- Cr3Si-type AlNb3, Sn in dilute solid solution: r2SCAN (remark: it replaces Al) dissolution energy at saturation -0.17 eV, solute misfit volume 5.4 Å³ per solute atom
- Pt3Si [Pnma], Ga in dilute solid solution: r2SCAN (remark: it replaces Si) dissolution energy at saturation -0.13 eV, solute misfit volume 1.2 Å³ per solute atom